DFT-r2SCAN gives Sr2Ag4ZnGa3 [P-4m2, #115] a spectral extent of optical hyperbolicity of 0.00 eV and an average interband dielectric loss factor ε″ over the 800–2500 nm band of 36.
r2SCAN+rVV10 predicts that FrRb2PtO2 [Pnnm, #58] has an electron mass parallel to the a-axis of 7.5 mₑ, an effective electron mass in the b direction of 9.8 mₑ and a conduction-band effective mass along c of 11 mₑ.
MACE-MPA-0 (machine-learned potential) gives a neutral scandium-on-indium antisite (Sc_In) (12-fold site) in ScAuIn5 [P4/mmm, #123] (relative to the pure elements, supercell of 28 atoms) (remark: doubtful: it relaxed to a cell whose proportions differ from the given one's by over 8%) a defect formation enthalpy ΔHf of -0.82 eV.
SCAN+rVV10 gives V substituting for Mo (site 1 of 2) in LiAlMo2O8 [P-1] (1 in 8) a net spin magnetization integrated over the cell of 1 μ_B and a maximum local spin moment of 0.673 μ_B.
r2SCAN+rVV10 gives antimony(0001) bonded to N-terminated ditantalum nitride (0001) (ε-Fe2N type) an interfacial work of separation of 0.45 J/m2, a work of adhesion (limited to the metal's work of cohesion) of 0.45 J/m2, a wetting angle of 60 deg and a film–substrate separation of 2.38 Å.
DFT-r2SCAN gives ScAlCO [R-3m, #166] an electron Fröhlich coupling constant of 0.898, a conduction-band polaron binding energy of 70 meV, a polaron mass for electrons of 0.62 mₑ, a hole Fröhlich coupling constant of 0.941, a polaron binding energy for holes of 74 meV and an effective mass of the hole polaron of 0.77 mₑ.
DFT-r2SCAN predicts that YMnRuC2 [I-4m2, #119] has a shear modulus μ of 51.7 GPa, a Young's modulus of 140 GPa, a negative ratio of transverse to axial strain of 0.35, a mass per unit volume of 7.00 g/cm^3, a bulk modulus of 155 GPa and a universal anisotropy index A^U of 5.0.
r2SCAN+rVV10 predicts that the ScHfNi (001) surface [Pnma, #62] (thickness t = 7.6 Å) has an E_surf of 2.04 J/m2.
DFT-r2SCAN predicts that CsSiB3O7 [Pna21] (remark: signs depend on the cell's orientation) has a piezoelectric polarisation per unit strain, e15 of -0.04 C m⁻², a piezoelectric polarisation per unit strain, e24 of -0.03 C m⁻², a piezoelectric polarisation per unit strain, e31 of -0.02 C m⁻², a piezoelectric polarisation per unit strain, e32 of 0.00 C m⁻² and a piezoelectric polarisation per unit strain, e33 of 0.12 C m⁻².
DFT-r2SCAN gives ScTe4 [P4/mcc, #124] a superconducting transition temperature for μ* = 0.10 of 2.9 K and a superconducting transition temperature for μ* = 0.16 of 1.3 K.
DFT-r2SCAN predicts that NbGa2Al [I4/mmm, #139] has a formation energy from the elements of -0.37 eV per atom.
OFR2 predicts that Zr3N2 [R-3m] has a DOS within ~0.2 eV of EF of 0.487 states/eV per atom.
DFT-r2SCAN predicts that PbEu(OH)2Br2 [Cm, #8] has a distance to the convex hull of 0.0 meV per atom, an E_coh of 3.92 eV per atom, a mass per unit volume of 5.98 g/cm^3 and a formation enthalpy with spin-orbit coupling of -1.627 eV per atom.
DFT-r2SCAN gives Ca4MgF10 [I4/m, #87] a K/μ of 3.50, a vl of 6.30 km/s, a shear wave velocity of 2.87 km/s, an average sound velocity of 3.23 km/s, a Debye temperature TD of 412 K and a minimum lattice contribution to the thermal conductivity of 1.2 W/m·K.
DFT-HSE06 predicts that Tl2SiSe3 [P-1, #2] has a calculated bandgap of 2.38 eV. Experiment gives Tl2SiSe3 (phase not stated) a band gap of 2.1 eV.
r2SCAN+rVV10 predicts that LiCaPaS4 [Imma, #74] has an average Bader charge of Li of 0.91 e, an average Bader charge of Ca of 1.51 e, an average Bader charge of Pa of 2.36 e and an average Bader charge of S of -1.19 e.